| Compound | Symmetry | Case | Theory | Remark | Surface energy [J/m²] |
|---|---|---|---|---|---|
| TcAs4 | Cc, monoclinic | (11-1) surface plane | r2SCAN | may be polar | 0.93 |
| TlScO4H2 | Pm, monoclinic | (010) surface plane | r2SCAN+rVV10 | - | 1.09 |
| YHf2N3 | P-3m1 | (11-20) surface, 8.1 Å film | r2SCAN | - | 2.62 |
| CuNiThLaSi2 | P3m1, trigonal | (01-13) surface plane, no spin | r2SCAN | - | 1.35 |
| V6Ni4Bi2Ag3NaO24 | I212121, orthorhombic | (101) surface plane | r2SCAN+U | - | 0.89 |
| Li8TaO6 | P-1 | (001) surface | r2SCAN | perhaps lowered by a distortion | 0.40 |
| Pd3Au6Sn | Cmmm | (131) surface | r2SCAN+rVV10 | - | 1.43 |
| TiU2 | P6/mmm, hexagonal | (20-21) surface plane | r2SCAN | - | 2.16 |
| BeLi2I4 | I-42m, tetragonal | (211) surface plane | r2SCAN+rVV10 | - | 0.21 |
| Sr16Rh8Ta7NbO48 | I4/m | (101) surface | r2SCAN | may be polar | 1.66 |
| Ba2Ca2Bi2O | I4/mmm | (210) surface, ending in Ba2Ca2Bi2O over Ba2Ca2Bi2O | r2SCAN+rVV10 | - | 0.93 |
| Rh5Ti3 | Pbam, orthorhombic | (201) surface plane, TiRh-terminated, with Rh beneath | r2SCAN | - | 2.26 |